Simulation summary

Task: estimate the DFT (r2SCAN) result for NaSc₂S₃ (space group #194).
Answer: formation energy from the elements -2.04 eV per atom

Task: estimate the r2SCAN+rVV10 result for Rb₄OTe (space group #63).
Answer: O-site Vzz 2.01 ×10²¹ V/m², EFG asymmetry parameter η at the O site 0.67, magnitude of e²qQ/h at the O site 1.24 MHz, highest pure quadrupole resonance frequency of oxygen 0.347 MHz, Te-site Vzz -3.49 ×10²¹ V/m² and EFG asymmetry parameter η at the Te site 0.90

Task: estimate the r2SCAN+rVV10 result for amorphous 48.1Al₂O₃-28.1TiO₂-23.7SrO (mol%) (remark: a learned potential made the glass; this method failed its lab check; its conductivities tend to be low).
Answer: κAF at room temperature 1.09 W/m-K and thermal diffusivity D at room temperature 0.470 mm²/s

Q: What does DFT-PBEsol give for InBiO₄ (space group #65) ((001) plane strained biaxially by +1.5%, remaining dimensions unchanged)?
A: The minimum optical phonon frequency ω_min at the Γ point (imaginary modes negative) is 80.23 cm-1.

Q: What does DFT (r2SCAN) give for wurtzite BP (space group P63mc)?
A: The mean LO phonon frequency ωLO is 101 meV.

Task: estimate the DFT (r2SCAN) result for CaBi₂ZrO₆ (space group #146).
Answer: conduction-band effective mass 0.90 m_0

Task: estimate the DFT (r2SCAN) result for cobaltic sulfide (space group #11).
Answer: Bader partial charge averaged over Co sites 0.78 e and Bader partial charge averaged over S sites -0.52 e

Q: What does optB86b-vdW give for ZnZr₂N (space group #160)?
A: The D(E) averaged from about 0.2 eV below to about 0.2 eV above EF is 0.638 states/eV per atom and the ⟨vF⟩ is 3.051 10⁵ m/s.

Task: estimate the DFT (r2SCAN) result for the (110) surface of zircon-type ScVO4 (space group I41/amd) (ending in 2 O over ScV, from the bulk band edges).
Answer: CBM depth below vacuum 5.20 eV

Q: What does DFT (r2SCAN) give for AgRuAu2 (space group I-4m2)?
A: The magnetic moment is 0.55 μB per atom.

Q: What does hybrid DFT (HSE06) give for Li₂VHO₂ (space group #164)?
A: The calculated lowest direct bandgap is 2.98 eV.

Task: estimate the AM05 result for Ti₂NbMo₃ (space group #6).
Answer: D(E) averaged from about 0.4 eV below to about 0.4 eV above EF 0.919 states/eV per atom

Q: What does r2SCAN with HSE06 band edges give for the sulfur vacancy in SrB₂S₄ (space group #14) (4e site at (0.37, 0.6, 0.83), most favorable growth conditions for the defect) (remark: further charges may be stable)?
A: The E_f(q = +2, EF = E_VBM) is -0.94 eV, the E_f(q = +1, EF = E_VBM) is 1.04 eV, the E_f(q = 0, EF = E_VBM) is 2.38 eV, the E_f(q = -1, EF = E_VBM) is 4.71 eV and the E_f(q = -2, EF = E_VBM) is 8.23 eV.

Task: estimate the r2SCAN+rVV10 result for Ag₂MnAlTe₄ (space group #82).
Answer: ħω_p 2.09 eV, RMS Fermi velocity 3.56 ×10⁵ m/s, ρλ 45.5 ×10⁻¹⁶ Ω m², minimum plasma energy ħω_p 2.09 eV, highest plasma frequency ωp in any direction 2.10 eV and resistivity × MFP along the best axis 43.9 ×10⁻¹⁶ Ω m²

Q: What does DFT (r2SCAN) give for La₄CoIn (space group #12)?
A: The abs. cross section per particle volume (small sphere in water, 400–700 nm) is 16 μm²/μm³ and the abs. cross section per particle volume (small sphere in water, 700–1350 nm) is 4.7 μm²/μm³.

Task: estimate the DFT (r2SCAN) result for 6H-perovskite Ba₃ZnRu₂O₉ (at T = 600 K).
Answer: frequency below which phonons contribute 50% of κL 60 cm-1 and frequency below which phonons contribute 90% of κL 300 cm-1

Q: What does DFT (r2SCAN) give for AlTi₄S₈ (space group #166)?
A: The aluminum 3p density of states at the Fermi energy per eV per aluminum atom is 0.016, the titanium 3d density of states at the Fermi energy per eV per titanium atom is 0.78 and the sulfur 3p density of states at the Fermi energy per eV per sulfur atom is 0.058.

Q: What does DFT (r2SCAN) give for cesium ruthenate(VI) (space group #62)?
A: The formation energy from the elements is -1.50 eV per atom.

Q: What does DFT (r2SCAN) give for Sc₃C (space group #166)?
A: The shear modulus μ is 33 GPa and the Young's modulus E is 87 GPa.

Task: estimate the DFT (r2SCAN) result for Sc₃AuGa₃ (space group #44).
Answer: shear modulus μ 51.3 GPa, Young's modulus E 129 GPa, Poisson ratio 0.26, density 6.76 g/cm^3, modulus of hydrostatic compression 86.2 GPa and universal anisotropy index (5G_V/GR + KV/KR − 6) 0.88

Q: What does r2SCAN+rVV10 give for KPaAs₂ (space group #166)?
A: The energy above the convex hull is 0.0 meV atom⁻¹, the cohesive energy (E_coh) is 4.47 eV per atom, the density is 5.92 g/cm^3 and the energy of formation including the spin-orbit interaction is -1.016 eV per atom.

Task: estimate the DFT (r2SCAN) result for Sc₂AuSi₂ (space group #12).
Answer: ⟨ε2^inter⟩ (800–2500 nm) 28

Q: What does DFT (r2SCAN) give for SrPdZn2In (space group Imm2) (remark: metallic, and in good metals electrons carry most of the heat)?
A: The carrier thermal conductivity at room temperature according to the Wiedemann–Franz law is 32 W/m-K, the bulk modulus divided by modulus of rigidity is 3.30, the longitudinal elastic wave velocity (vl) is 3.57 km/s, the S-wave velocity VS is 1.66 km/s, the mean acoustic wave velocity is 1.87 km/s, the Debye characteristic temperature is 199 K and the minimum lattice thermal conductivity κ_min is 0.49 W/m-K.

Q: What does DFT (r2SCAN) give for Sr₃Au₂Al₇ (space group #166)?
A: The bulk resistivity times mean free path along the axis where the product is largest is 22.0 ×10⁻¹⁶ Ω m².